DFT results

| Compound | Space group | Functional | on-site magnetic moment m_Co [μB] |
|---|---|---|---|
| rhombohedral Co$_3$Al$_3$Si | R$\bar{3}$m | r2SCAN | 0.51 |